DFT results

[r2SCAN meta-GGA] Hf2MoPd (#225): modulus of rigidity (G) = 77 GPa, modulus of elasticity = 201 GPa
[r2SCAN+rVV10] TaNbCS2 (#156): modulus of rigidity (G) = 47.8 GPa, modulus of elasticity = 119 GPa, transverse contraction ratio = 0.24, volumetric mass density = 7.24 g/cm³, bulk modulus = 57.9 GPa, universal anisotropy factor A_U = 6.7
[r2SCAN meta-GGA] SrAg2GeSe2S2 (#5): modulus of rigidity (G) = 15.8 GPa, modulus of elasticity = 42.0 GPa, transverse contraction ratio = 0.33, volumetric mass density = 5.13 g/cm³, bulk modulus = 37.8 GPa, universal anisotropy factor A_U = 0.73
[r2SCAN+rVV10] ordered Mg0.2Cd0.8Te (#119): modulus of rigidity (G) = 13.5 GPa, modulus of elasticity = 36.5 GPa, transverse contraction ratio = 0.35, volumetric mass density = 5.37 g/cm³, bulk modulus = 41.5 GPa, universal anisotropy factor A_U = 1.0